DFT results

Q: What does DFT-r2SCAN give for TiZnLi2O4 (space group C2221)?
A: The mass density is 3.42 g cm⁻³, the formation energy ΔE_cp relative to the most competing phases is 43 meV/atom and the cohesive energy (E_coh) is 5.10 eV/atom.

Task: estimate the r²SCAN+rVV10 result for bismuth mononitride (space group P4/nmm).
Answer: net magnetization 0.0 μB/atom

Q: What does DFT-r2SCAN give for ZrC2 (space group P6/mmm) (constrained to the ZrB2 lattice)?
A: The average nearest-neighbor distance is 2.069 angstrom and the mean C-site bond distance (CN = 3) is 1.829 angstrom.

Q: What does DFT-r2SCAN give for Ga2Ru2LaB (space group P4/mmm)?
A: The mean atomic volume is 17 Å^3/atom.

Task: estimate the DFT-PBEsol result for hexagonal lanthanum(III) chloride (space group P63/m).
Answer: lowest optical-branch frequency at the BZ center (negative for an imaginary mode) 83.20 cm⁻¹, Tr(κ_L)/3 at 300 K 2.369 W m⁻¹ K⁻¹, 300 K lattice thermal conductivity (LTC) transverse to the c axis 1.897 W m⁻¹ K⁻¹, c-axis component of the lattice thermal conductivity tensor at 300 K 3.311 W m⁻¹ K⁻¹ and κ_l,avg (300 K, no isotope scattering) 2.388 W m⁻¹ K⁻¹

Task: estimate the a fit to the RPA's screening (on r²SCAN's bands) result for orthorhombic cadmium diphosphide.
Answer: range-separation parameter μ 1.21 Å⁻¹

Task: estimate the r²SCAN+D4 result for NbO2 (space group P21/c).
Answer: heat of formation -2.8 eV/atom
Experiment gives NbO2 (I41/a) a formation enthalpy of -795.91 kJ/mol, or -2.7497 eV/atom (298 K).

Task: estimate the DFT-r2SCAN result for NbTaSe2Cl2 (space group P3m1).
Answer: conduction-band effective mass 0.75 m₀